Calculated properties

formula; symmetry; functional; L*; a* value; CIELAB b*; C* (CIELAB color)
Ti4C2BiAs; #187; DFT-r2SCAN; 74; 4; 4; 6
PtAu5; Cmmm; DFT-r2SCAN; 83; -1; 8; 8
Ru2InSn; #123; DFT-r2SCAN; 75; -3; 11; 11
Ca2MgNi4Sb3; #115; DFT-r2SCAN; 73; 3; 8; 8
SrPtCd; #62; DFT-r2SCAN; 75; 4; -1; 4
Rh2ZrSb; #194; DFT-r2SCAN; 70; 3; -9; 10
half-Heusler MgPdSb; -; DFT-r2SCAN; 51; 58; -10; 59
SrNi2Si2N; #139; DFT-r2SCAN; 66; -1; 5; 5
fluorite-type platinum dialuminide; #225; DFT-r2SCAN; 93; -5; 19; 20
Pt4CuAl3; #139; DFT-r2SCAN; 76; 6; 2; 6
Mg2ZrPd9; #123; DFT-r2SCAN; 84; -6; 1; 6
La2Au3Ga6; #189; DFT-r2SCAN; 78; 3; -1; 4
V3GaC; #63; DFT-r2SCAN; 78; 0.00; 2; 2
CaPt2Si3; C2/m; DFT-r2SCAN; 78; 0.00; 4; 4
ReAl6; Cmcm; DFT-r2SCAN; 79; 2; -1; 2
CsPaPt2Sb2; P-3m1; r2SCAN+rVV10; 69; -2; 5; 5